Calculations on MgHf2In [C2/m] with HISS yield a calculated band gap of 0.00 eV.
With G0W0 with spin-orbit coupling, we obtain for pyrite-type MgSe2 a calculated band gap of 3.23 eV.